Computed values

r2SCAN run on Ca2Pd3Ga2 in C2/m finished: Vzz at the Ca nucleus = 2.07 ×10²¹ V/m², EFG asymmetry parameter η at the Ca site = 0.03, Ca quadrupolar coupling constant CQ (absolute value) = 2.04 MHz, highest zero-field quadrupole resonance frequency of the Ca nuclei = 0.438 MHz, Vzz at the Ga nucleus = 5.60 ×10²¹ V/m², EFG asymmetry parameter η at the Ga site = 0.29
r2SCAN run on LiPb2InO6 in R3 finished: E_form = -1.36 eV atom⁻¹
r2SCAN run on Eu3Os4Ge13 in Pm-3n finished: calculated E_gap with SO coupling = 0.00 eV
r2SCAN run on CaZn2TcN4 in Pmn21 finished: separation of the two highest valence bands in the VBM spin channel = 0.00 eV